| Compound | Symmetry | System | Method | Average phonon thermal conductivity at 300 K from Boltzmann transport with the PBEsol functional [W m-1 K-1] | Lattice thermal conductivity along the least conductive direction at 300 K (BTE, PBEsol) [W m-1 K-1] | Ratio of highest to lowest directional lattice thermal conductivity at 300 K from the Boltzmann transport equation with PBEsol | Average phonon linewidth-to-frequency ratio at 300 K from the Boltzmann transport equation with PBEsol [%] | Relative contribution of phonon coherences to the lattice thermal conductivity at 300 K (BTE, PBEsol) [%] | Average lattice thermal conductivity for a grain size of 20 nm at 300 K (BTE, PBEsol) [W m-1 K-1] |
|---|---|---|---|---|---|---|---|---|---|
| ordered CaTe0.5Se0.5 | R3m | temperature: 300, grain: 20 | Boltzmann equation in PBEsol | 1.70 | 1.15 | 1.71 | 2.75 | 3.78 | 1.11 |